Calculations on TiGe in P63/mmc with PBE yield a volume of the unit cell of 86.79 Å³, a number of atoms in the cell of 4 and a volume per atom of 21.70 Å³.